Simulation summary

Ag₃Ba₅Sr [No. 12] by DFT-r2SCAN => ΔE_hull 89 meV atom⁻¹, cohesive energy (E_coh) 2.39 eV per atom, Fermi-level density of states 0.97 per eV per atom, Sommerfeld parameter γ from the bare DOS at E_F 20.52 mJ/(mol K²), volumetric mass density 4.36 g/cm3
ScGaO [P-3] by PET-MAD, harmonic, at constant volume, on a structure that the potential relaxed and DFT didn't => constant-volume heat capacity C_V at 298 K (MLIP, harmonic approximation) 63.9 J/(mol K)
ordered NiGa₀.₅Al₀.₅ [No. 225] by DFT-r2SCAN => ΔE_hull 18 meV atom⁻¹, cohesive energy (E_coh) 4.46 eV per atom, Fermi-level density of states 0.41 per eV per atom, Sommerfeld parameter γ from the bare DOS at E_F 1.92 mJ/(mol K²), volumetric mass density 7.53 g/cm3
Ni₃Sn₂:Pt,In (6 Pt_Ni per 12 Ni sites, 3 In_Sn per 8 Sn sites) by DFT-r2SCAN => volume change on formation from the elements -10.4 %, formation energy (E_form) -0.440 eV/atom, energy with respect to the most stable combination of other phases 0.015 eV/atom